DFT results

Ge2RuZr6 (P-62m), 99Ru Mössbauer spectrum by DFT-r2SCAN -> ruthenium isomer shift referenced to metallic ruthenium 0.34 mm/s, Ru quadrupole coupling constant 0.97 mm/s, EFG V_zz (Ru) 12.5 ×10²¹ V/m², EFG asymmetry (Ru) 0.00
BiNiO21Pb6Si6Tl (R3c) by DFT-r2SCAN (remark: the magnetic order is undecided) -> net magnetic moment μ 0.1 μB/atom
Zn2Si2SbAs3 (C2), at 600 K by DFT-r2SCAN -> lattice thermal conductivity κ_L 7.4 W/(m K), κ_L (isotopically pure) 7.5 W/(m K), phonon thermal conductivity for a grain size of 100 nm 3.8 W/(m K), lattice heat diffusivity 4.2 mm²/s, C_V/V 1.77 MJ/(m³ K), heat-capacity-weighted anharmonic linewidth (% of frequency) 1.4
B4Pd (R-3m) by optB88-vdW (remark: doubtful: it includes the strain energy of another functional's geometry) -> ΔH_f 0.1 eV/atom
BiMg2FeO6 (R3) by DFT-r2SCAN -> compression modulus 152 GPa
CdHgS2 (R-3m) by DFT-r2SCAN -> density of states within about 0.4 eV of the Fermi energy 0.314 states/eV per atom
O5PdSe2 (C2/c), Pd interstitial (Pd_i), atomic chemical potentials pinned by the products of host decomposition by r2SCAN+rVV10 with HSE06 band edges -> formation energy (charge +1, Fermi level at VBM) 1.17 eV, formation energy (charge 0, Fermi level at VBM) 2.46 eV
Ta3W (Immm) by DFT-r2SCAN -> ħω_p 6.8 eV, rms Fermi velocity 0.61 ×10⁶ m/s, logarithmic average phonon frequency ω_log 14 meV, α²F(ω)/ω-weighted RMS phonon energy 16 meV, EPC constant λ × second moment of the phonon energy ⟨ω²⟩ 140 meV², energy below which phonons contribute 50% of the EPC constant λ 16 meV
SrLaNiRuO6 (Pc) by r2SCAN+U -> V/N 12 Å^3/atom
F5RbS (Pnma) by DFT-r2SCAN -> EFG V_zz (Rb) -1.42 ×10²¹ V/m², EFG asymmetry (Rb) 0.59, magnitude of C_Q(Rb) 4.59 MHz, frequency of the uppermost Rb NQR line 2.43 MHz, EFG V_zz (S) -13.6 ×10²¹ V/m², EFG asymmetry (S) 0.00
film of tetragonal AgAuF4(112) on monoclinic PbTi3O7(001) by r2SCAN+rVV10 -> ideal work of separation (W_sep) 0.847 J/m2, minimum atom–atom distance between film and substrate 2.18 Å, interface dipole potential step ΔV 0.215 eV
Co3O12ScSr6 (P1) by r2SCAN+U -> average net Bader charge per Sr atom 1.58 e, average net Bader charge per Co atom 1.47 e, average net Bader charge per Sc atom 2.00 e, average net Bader charge per O atom -1.32 e